DFT results

Task: estimate the r2SCAN result for Pt2AgZn2 (P4/mbm).
Answer: energy above the hull (EAH) 83 meV atom⁻¹, cohesive energy (E_coh) 3.86 eV per atom, DOS(E_F) 0.25 per eV per atom, band-structure Sommerfeld coefficient γ_band 2.90 mJ/(mol K²), mass per unit volume 13.47 g/cm³ and E_form (SOC) -0.395 eV per atom

Task: estimate the r2SCAN result for Y3Rh3InSn2 (Amm2).
Answer: energy above the hull (EAH) 6 meV atom⁻¹, cohesive energy (E_coh) 5.09 eV per atom, DOS(E_F) 0.74 per eV per atom, band-structure Sommerfeld coefficient γ_band 15.66 mJ/(mol K²), mass per unit volume 8.14 g/cm³ and E_form (SOC) -0.907 eV per atom

Task: estimate the r2SCAN+rVV10 result for K3NpSn2Te6 (C2/m).
Answer: cohesive energy (E_coh) 3.37 eV per atom, DOS(E_F) 0.36 per eV per atom, band-structure Sommerfeld coefficient γ_band 10.3 mJ/(mol K²), mass per unit volume 5.27 g/cm³ and E_form (SOC) -0.894 eV per atom

Q: What does r2SCAN give for Mg2InGa3 (C2/c)?
A: The energy above the hull (EAH) is 109 meV atom⁻¹, the cohesive energy (E_coh) is 2.43 eV per atom, the DOS(E_F) is 0.38 per eV per atom, the band-structure Sommerfeld coefficient γ_band is 5.46 mJ/(mol K²) and the mass per unit volume is 5.20 g/cm³.

Q: What does r2SCAN give for Y3Ni3Zn8 (Immm)?
A: The energy above the hull (EAH) is 44 meV atom⁻¹, the cohesive energy (E_coh) is 3.09 eV per atom, the DOS(E_F) is 0.48 per eV per atom, the band-structure Sommerfeld coefficient γ_band is 15.7 mJ/(mol K²) and the mass per unit volume is 6.94 g/cm³.

Q: What does r2SCAN give for Y2Mo2C3 (C2/m)?
A: The energy above the hull (EAH) is 0.0 meV atom⁻¹, the cohesive energy (E_coh) is 6.50 eV per atom, the DOS(E_F) is 0.22 per eV per atom, the band-structure Sommerfeld coefficient γ_band is 3.64 mJ/(mol K²) and the mass per unit volume is 6.49 g/cm³.

Task: estimate the PBEsol+DMFT result for W2V2STe7 (P3m1) (+2% biaxial strain in the (0001) plane, other dimensions held).
Answer: Sommerfeld constant 39.95 mJ/(mol K²)

Q: What does PBEsol+DMFT give for Hf5RhCo4 (P4/mmm)?
A: The Sommerfeld constant is 34.69 mJ/(mol K²).

Task: estimate the r2SCAN+U result for pyrochlore Tl2Mn2O7.
Answer: phonon entropy S_ph(50 K) 23 J/(mol K), phonon entropy S_ph(100 K) 64 J/(mol K), phonon entropy S_ph(200 K) 150 J/(mol K), phonon entropy S_ph(298 K) 226 J/(mol K), phonon entropy S_ph(600 K) 392 J/(mol K) and phonon entropy S_ph(1000 K) 525 J/(mol K)

Q: What does r2SCAN give for MgNiBN (P4/nmm)?
A: The energy above the hull (EAH) is 65 meV atom⁻¹, the cohesive energy (E_coh) is 5.06 eV per atom, the DOS(E_F) is 0.12 per eV per atom, the band-structure Sommerfeld coefficient γ_band is 1.16 mJ/(mol K²) and the mass per unit volume is 4.51 g/cm³.

Task: estimate the r2SCAN+rVV10 result for BaAg2GeSe3S (P1).
Answer: C_v(50 K) 92.8 J/(mol K), C_v(100 K) 145.6 J/(mol K), C_v(200 K) 180.0 J/(mol K), C_v(298 K) 190.4 J/(mol K), C_v(600 K) 196.8 J/(mol K) and C_v(1000 K) 198.4 J/(mol K)

In experiments on YAl2Si2 (P-3m1), the Sommerfeld coefficient is 5.9 mJ/(mol K²) (CaAl2Si2 type, polycrystal, sample contains up to 5% Al impurity, relaxation calorimetry).
Task: estimate the r2SCAN result for YAl2Si2 (P-3m1).
Answer: energy above the hull (EAH) 0.0 meV atom⁻¹, cohesive energy (E_coh) 4.54 eV per atom, DOS(E_F) 0.31 per eV per atom, band-structure Sommerfeld coefficient γ_band 3.65 mJ/(mol K²) and mass per unit volume 3.30 g/cm³

Task: estimate the r2SCAN+rVV10 result for RbScAu2Sb2 (P-3m1).
Answer: energy above the hull (EAH) 0.0 meV atom⁻¹, cohesive energy (E_coh) 3.70 eV per atom, DOS(E_F) 0.25 per eV per atom, band-structure Sommerfeld coefficient γ_band 3.48 mJ/(mol K²), mass per unit volume 7.78 g/cm³ and E_form (SOC) -0.670 eV per atom

Q: What does PBEsol+DMFT give for V4CuRe3As4 (I4mm)?
A: The Sommerfeld constant is 18.28 mJ/(mol K²).

Task: estimate the PBEsol+DMFT result for Zr5Co (P4/mmm) ([100]–[001] shear strain: +4.5%).
Answer: Sommerfeld constant 18.504 mJ/(mol K²)

Task: estimate the r2SCAN result for Y2RuPt3Al4 (P-4m2).
Answer: energy above the hull (EAH) 53 meV atom⁻¹, cohesive energy (E_coh) 5.69 eV per atom, DOS(E_F) 0.49 per eV per atom, band-structure Sommerfeld coefficient γ_band 11.5 mJ/(mol K²), mass per unit volume 8.89 g/cm³ and E_form (SOC) -1.087 eV per atom

Task: estimate the r2SCAN result for Sr2Ag4InAl3 (P-4m2).
Answer: energy above the hull (EAH) 72 meV atom⁻¹, cohesive energy (E_coh) 3.09 eV per atom, DOS(E_F) 0.45 per eV per atom, band-structure Sommerfeld coefficient γ_band 10.7 mJ/(mol K²) and mass per unit volume 5.84 g/cm³

Q: What does PET-OMAD-S (machine-learned potential) give for CaScSb (I4/mmm)?
A: The lowest zone-centre optic mode frequency (negative when imaginary) is 81.75 cm-1, the isotropically averaged linear thermal expansion coefficient (TEC) at 300 K is 12.48 ppm/°C, the Grüneisen γ(300 K) is 1.205, the isobaric heat capacity at 300 K is 72.81 J/(mol K) and the third-law entropy at 298.15 K is 111.39 J/(mol K).

Q: What does r2SCAN give for CaCrMnC2 (I-4m2)?
A: The energy above the hull (EAH) is 106 meV atom⁻¹, the cohesive energy (E_coh) is 4.86 eV per atom, the DOS(E_F) is 0.33 per eV per atom, the band-structure Sommerfeld coefficient γ_band is 3.90 mJ/(mol K²) and the mass per unit volume is 4.38 g/cm³.

Task: estimate the r2SCAN result for Ba2RhZn (P21/m).
Answer: energy above the hull (EAH) 55 meV atom⁻¹, cohesive energy (E_coh) 3.04 eV per atom, DOS(E_F) 0.51 per eV per atom, band-structure Sommerfeld coefficient γ_band 4.84 mJ/(mol K²) and mass per unit volume 5.56 g/cm³

Q: What does r2SCAN give for O3-type sodium chromium disulfide (NaCrS2)?
A: The phonon entropy S_ph(50 K) is 4.8 J/(mol K), the phonon entropy S_ph(100 K) is 24.0 J/(mol K), the phonon entropy S_ph(200 K) is 68.8 J/(mol K), the phonon entropy S_ph(298 K) is 102.4 J/(mol K), the phonon entropy S_ph(600 K) is 168.4 J/(mol K) and the phonon entropy S_ph(1000 K) is 218.4 J/(mol K).

Q: What does r2SCAN+rVV10 give for BaCuAgSb2 (I-4m2)?
A: The energy above the hull (EAH) is 84 meV atom⁻¹, the cohesive energy (E_coh) is 3.53 eV per atom, the DOS(E_F) is 0.31 per eV per atom, the band-structure Sommerfeld coefficient γ_band is 3.65 mJ/(mol K²), the mass per unit volume is 7.17 g/cm³ and the E_form (SOC) is -0.504 eV per atom.

Task: estimate the r2SCAN+U result for Tl3InV2F9 (C2/m).
Answer: energy above the hull (EAH) 64 meV atom⁻¹, DOS(E_F) 0.17 per eV per atom, band-structure Sommerfeld coefficient γ_band 6.1 mJ/(mol K²), mass per unit volume 6.64 g/cm³ and E_form (SOC) -2.421 eV per atom

Task: estimate the r2SCAN result for Ca3ScAl8 (R3m).
Answer: energy above the hull (EAH) 27 meV atom⁻¹, cohesive energy (E_coh) 3.63 eV per atom, DOS(E_F) 0.43 per eV per atom, band-structure Sommerfeld coefficient γ_band 12.1 mJ/(mol K²) and mass per unit volume 2.60 g/cm³

Q: What does r2SCAN give for Cs2Li2SiO4 (P-1)?
A: The phonon entropy S_ph(50 K) is 31.5 J/(mol K), the phonon entropy S_ph(100 K) is 76.5 J/(mol K), the phonon entropy S_ph(200 K) is 152.1 J/(mol K), the phonon entropy S_ph(298 K) is 213.3 J/(mol K), the phonon entropy S_ph(600 K) is 346.5 J/(mol K) and the phonon entropy S_ph(1000 K) is 454.5 J/(mol K).

Q: What does PBEsol+DMFT give for Mn5B2 (C2/c)?
A: The Sommerfeld constant is 37.891 mJ/(mol K²).

Task: estimate the PBEsol+DMFT result for HgCoS2 (R-3m).
Answer: Sommerfeld constant 7.120 mJ/(mol K²)

Q: What does PBEsol+DMFT give for SnNi4S4 (I-42m)?
A: The Sommerfeld constant is 26.505 mJ/(mol K²).

Task: estimate the r2SCAN result for Na5RhO5 (C2/m).
Answer: energy above the hull (EAH) 76 meV atom⁻¹, cohesive energy (E_coh) 3.59 eV per atom, DOS(E_F) 0.31 per eV per atom, band-structure Sommerfeld coefficient γ_band 8.0 mJ/(mol K²) and mass per unit volume 3.56 g/cm³

Task: estimate the PBEsol+DMFT result for Ti3Cu4 (I4/mmm).
Answer: Sommerfeld constant 16.163 mJ/(mol K²)

Q: What does PBEsol+DMFT give for the (001) face of WIrCo2 (Cmcm) (film 8.3 angstroms in thickness)?
A: The Sommerfeld constant is 23.428 mJ/(mol K²).

Task: estimate the r2SCAN result for Ti4Pd3Cu4 (Immm).
Answer: energy above the hull (EAH) 53 meV atom⁻¹, cohesive energy (E_coh) 4.58 eV per atom, DOS(E_F) 0.63 per eV per atom, band-structure Sommerfeld coefficient γ_band 16.2 mJ/(mol K²) and mass per unit volume 8.17 g/cm³